Simulation summary

C-type lutetium pyrosilicate by PBE0-1/3 → unit cell volume (Z = 2) 275.7 Å³
La3Ga3Al (space group C2/m) by DFT (r2SCAN) → unit cell volume (28 atoms) 729.4 Å³
CrAlF6 (space group R-3) by hybrid DFT (HSE06) → unit cell volume (hexagonal axes) 283.9 Å³, number of atoms in the cell 24, volume per atom 11.83 Å³
Pb5Ge7 (space group C2) by DFT (r2SCAN) → unit cell volume (24 atoms) 623.9 Å³
AuO2F (space group C2221) by DFT-LDA (remark: doubtful: it relaxed to a cell whose proportions differ from the given one's by over 8%) → unit cell volume 203.5 Å³, number of formula units Z 4
zeta′-Au5Sn by PET-OMat-S (machine-learned potential) → unit cell volume (hexagonal axes) 340.1 Å³, number of formula units Z 3, volume per atom 18.90 Å³
Zr2Hf3TiO2 (space group Imm2) by vdW-DF2 → unit cell volume (16 atoms) 284.4 Å³
Ca2Ni3Ga (space group R-3m) by r²SCAN+rVV10 → unit cell volume (hexagonal axes) 285.6 Å³, number of atoms in the cell 18